We ran r2SCAN on intermetallic NiPdAl (P4/nmm) and found that its bare conduction-electron plasma energy Ep is 5.14 eV, its smallest eigenvalue of the unscreened plasma frequency tensor is 4.75 eV, its energy of the lowest-lying plasmon is 17.24 eV, its quasi-static Q_LSPR (−ε1/ε2) at 633 nm is 0.11, its opaque-surface solar absorptance α_sol is 43 % and its luminous transmittance of a 10 nm thick film is 29 %.
When MgAg4Zn5 (P4/mmm) is calculated with r2SCAN, the bare conduction-electron plasma energy Ep is 7.91 eV, the smallest eigenvalue of the unscreened plasma frequency tensor is 7.72 eV, the energy of the lowest-lying plasmon is 10.64 eV, the quasi-static Q_LSPR (−ε1/ε2) at 633 nm is 1.0, the opaque-surface solar absorptance α_sol is 20 % and the luminous transmittance of a 10 nm thick film is 22 %.
We ran r2SCAN on Zr2CuZn3 (P63/mmc) and found that its bare conduction-electron plasma energy Ep is 3.69 eV, its smallest eigenvalue of the unscreened plasma frequency tensor is 2.99 eV, its energy of the lowest-lying plasmon is 14.81 eV, its quasi-static Q_LSPR (−ε1/ε2) at 633 nm is 0.29, its opaque-surface solar absorptance α_sol is 40 % and its luminous transmittance of a 10 nm thick film is 28 %.
We ran r2SCAN on intermetallic Ba2AgZn6Ga (C2/m) and found that its bare conduction-electron plasma energy Ep is 3.42 eV, its smallest eigenvalue of the unscreened plasma frequency tensor is 2.69 eV, its energy of the lowest-lying plasmon is 9.91 eV, its quasi-static Q_LSPR (−ε1/ε2) at 633 nm is 0.41, its opaque-surface solar absorptance α_sol is 36 % and its luminous transmittance of a 10 nm thick film is 28 %.
When intermetallic ZrPd6Pt2 (P4_2/mnm) is calculated with r2SCAN, the bare conduction-electron plasma energy Ep is 4.15 eV, the smallest eigenvalue of the unscreened plasma frequency tensor is 3.83 eV, the quasi-static Q_LSPR (−ε1/ε2) at 633 nm is 0.18, the opaque-surface solar absorptance α_sol is 35 %, the luminous transmittance of a 10 nm thick film is 21 % and the spectral width of the hyperbolic regime is 0.00 eV.
We ran r2SCAN on Y4Pt2O (P21/m) and found that its bare conduction-electron plasma energy Ep is 2.22 eV, its smallest eigenvalue of the unscreened plasma frequency tensor is 1.69 eV, its energy of the lowest-lying plasmon is 11.19 eV, its quasi-static Q_LSPR (−ε1/ε2) at 633 nm is 0.41, its opaque-surface solar absorptance α_sol is 46 % and its luminous transmittance of a 10 nm thick film is 46 %.
We ran r2SCAN on intermetallic Ba3PtIn3Sn2 (P-62m) and found that its bare conduction-electron plasma energy Ep is 2.71 eV, its smallest eigenvalue of the unscreened plasma frequency tensor is 2.46 eV, its energy of the lowest-lying plasmon is 10.71 eV, its quasi-static Q_LSPR (−ε1/ε2) at 633 nm is 0.18, its opaque-surface solar absorptance α_sol is 45 % and its luminous transmittance of a 10 nm thick film is 27 %.
When CsCl-type TiCo is calculated with r2SCAN, the bare conduction-electron plasma energy Ep is 4.73 eV, the energy of the lowest-lying plasmon is 8.72 eV, the opaque-surface solar absorptance α_sol is 49 %, the luminous transmittance of a 10 nm thick film is 21 % and the average imaginary part of the interband relative permittivity (800–2500 nm) is 15.
When the lutetium nickel germanide LuNiGe (Pnma) is calculated with r2SCAN, the bare conduction-electron plasma energy Ep is 3.81 eV, the smallest eigenvalue of the unscreened plasma frequency tensor is 3.29 eV, the energy of the lowest-lying plasmon is 16.59 eV, the opaque-surface solar absorptance α_sol is 50 %, the luminous transmittance of a 10 nm thick film is 30 % and the spectral width of the hyperbolic regime is 0.00 eV.
When intermetallic Cu8Ag (I4/mmm) is calculated with r2SCAN, the bare conduction-electron plasma energy Ep is 8.75 eV, the smallest eigenvalue of the unscreened plasma frequency tensor is 8.46 eV, the quasi-static Q_LSPR (−ε1/ε2) at 633 nm is 1.4, the opaque-surface solar absorptance α_sol is 19 %, the luminous transmittance of a 10 nm thick film is 40 % and the spectral width of the hyperbolic regime is 0.00 eV.
When intermetallic LaCu2Ga (P6_3/mmc) is calculated with r2SCAN, the bare conduction-electron plasma energy Ep is 4.44 eV, the smallest eigenvalue of the unscreened plasma frequency tensor is 3.24 eV, the energy of the lowest-lying plasmon is 12.57 eV, the quasi-static Q_LSPR (−ε1/ε2) at 633 nm is 0.40, the opaque-surface solar absorptance α_sol is 39 % and the luminous transmittance of a 10 nm thick film is 34 %.
When intermetallic CaMg8Pd4 (I4/mmm) is calculated with r2SCAN, the bare conduction-electron plasma energy Ep is 5.48 eV, the smallest eigenvalue of the unscreened plasma frequency tensor is 4.27 eV, the energy of the lowest-lying plasmon is 10.30 eV, the quasi-static Q_LSPR (−ε1/ε2) at 633 nm is 1.2, the opaque-surface solar absorptance α_sol is 24 % and the luminous transmittance of a 10 nm thick film is 38 %.
When the strontium palladium silicide Sr2Pd3Si2 (C2/m) is calculated with r2SCAN, the bare conduction-electron plasma energy Ep is 3.26 eV, the smallest eigenvalue of the unscreened plasma frequency tensor is 0.85 eV, the energy of the lowest-lying plasmon is 12.67 eV, the quasi-static Q_LSPR (−ε1/ε2) at 633 nm is 0.14, the opaque-surface solar absorptance α_sol is 47 % and the luminous transmittance of a 10 nm thick film is 41 %.
We ran r2SCAN on NbNi7As2 (I4/mmm) and found that its bare conduction-electron plasma energy Ep is 2.77 eV, its smallest eigenvalue of the unscreened plasma frequency tensor is 1.86 eV, its energy of the lowest-lying plasmon is 17.42 eV, its quasi-static Q_LSPR (−ε1/ε2) at 633 nm is 0.22, its opaque-surface solar absorptance α_sol is 38 % and its luminous transmittance of a 10 nm thick film is 18 %.
We ran r2SCAN on intermetallic Ca2Au2Hg3 (Cmmm) and found that its bare conduction-electron plasma energy Ep is 4.73 eV, its smallest eigenvalue of the unscreened plasma frequency tensor is 4.39 eV, its energy of the lowest-lying plasmon is 8.79 eV, its quasi-static Q_LSPR (−ε1/ε2) at 633 nm is 0.69, its opaque-surface solar absorptance α_sol is 32 % and its luminous transmittance of a 10 nm thick film is 28 %.
We ran r2SCAN on the iridium platinum germanide IrPtGe2 (Pmc2_1) and found that its bare conduction-electron plasma energy Ep is 3.81 eV, its smallest eigenvalue of the unscreened plasma frequency tensor is 2.81 eV, its opaque-surface solar absorptance α_sol is 51 %, its luminous transmittance of a 10 nm thick film is 23 % and its average imaginary part of the interband relative permittivity (800–2500 nm) is 14.
We ran r2SCAN on the scandium nickel antimonide ScNi2Sb (P6_3/mmc) and found that its bare conduction-electron plasma energy Ep is 3.79 eV, its smallest eigenvalue of the unscreened plasma frequency tensor is 2.07 eV, its energy of the lowest-lying plasmon is 14.82 eV, its opaque-surface solar absorptance α_sol is 47 %, its luminous transmittance of a 10 nm thick film is 35 % and its spectral width of the hyperbolic regime is 0.17 eV.
When the rhodium platinum boride RhPt3B2 (C2/m) is calculated with r2SCAN, the bare conduction-electron plasma energy Ep is 5.61 eV, the smallest eigenvalue of the unscreened plasma frequency tensor is 5.12 eV, the energy of the lowest-lying plasmon is 21.26 eV, the quasi-static Q_LSPR (−ε1/ε2) at 633 nm is 0.05, the opaque-surface solar absorptance α_sol is 41 % and the luminous transmittance of a 10 nm thick film is 28 %.
When intermetallic Ca4Rh7Bi6 (Im-3m) is calculated with r2SCAN, the bare conduction-electron plasma energy Ep is 2.60 eV, the energy of the lowest-lying plasmon is 14.02 eV, the quasi-static Q_LSPR (−ε1/ε2) at 633 nm is 0.28, the opaque-surface solar absorptance α_sol is 42 %, the luminous transmittance of a 10 nm thick film is 28 % and the average imaginary part of the interband relative permittivity (800–2500 nm) is 38.
When the strontium palladium germanide SrPd3Ge2 (Imma) is calculated with r2SCAN, the bare conduction-electron plasma energy Ep is 3.40 eV, the smallest eigenvalue of the unscreened plasma frequency tensor is 2.87 eV, the energy of the lowest-lying plasmon is 13.42 eV, the opaque-surface solar absorptance α_sol is 46 %, the luminous transmittance of a 10 nm thick film is 28 % and the spectral width of the hyperbolic regime is 0.00 eV.
When intermetallic Sr2Sn2Bi (Cmmm) is calculated with r2SCAN+rVV10, the bare conduction-electron plasma energy Ep is 3.57 eV, the smallest eigenvalue of the unscreened plasma frequency tensor is 2.53 eV, the energy of the lowest-lying plasmon is 10.95 eV, the opaque-surface solar absorptance α_sol is 53 %, the luminous transmittance of a 10 nm thick film is 23 % and the spectral width of the hyperbolic regime is 0.14 eV.
When intermetallic TaCoPd (Cmcm) is calculated with r2SCAN, the bare conduction-electron plasma energy Ep is 3.15 eV, the smallest eigenvalue of the unscreened plasma frequency tensor is 2.64 eV, the energy of the lowest-lying plasmon is 12.99 eV, the opaque-surface solar absorptance α_sol is 46 %, the luminous transmittance of a 10 nm thick film is 17 % and the spectral width of the hyperbolic regime is 0.00 eV.
We ran r2SCAN on La2CuAu3Ge4 (P-4m2) and found that its bare conduction-electron plasma energy Ep is 4.23 eV, its smallest eigenvalue of the unscreened plasma frequency tensor is 3.28 eV, its energy of the lowest-lying plasmon is 13.29 eV, its opaque-surface solar absorptance α_sol is 43 %, its luminous transmittance of a 10 nm thick film is 23 % and its spectral width of the hyperbolic regime is 0.00 eV.
We ran r2SCAN on intermetallic La8RhIr3Au4 (R-3m) and found that its bare conduction-electron plasma energy Ep is 3.31 eV, its smallest eigenvalue of the unscreened plasma frequency tensor is 3.15 eV, its energy of the lowest-lying plasmon is 11.12 eV, its quasi-static Q_LSPR (−ε1/ε2) at 633 nm is 0.45, its opaque-surface solar absorptance α_sol is 45 % and its luminous transmittance of a 10 nm thick film is 36 %.